formula, symmetry, theory, crystallographic density D_x [g/cc], average nearest-neighbour interatomic distance [Å], unit-cell edge length a [Å], c [Å], "⟨d_NN⟩ (Ag site, 8-fold coordination) [Å]"
AgRhS2, P-3m1, r²SCAN, 6.633, 2.500, 3.595, 6.150, 2.860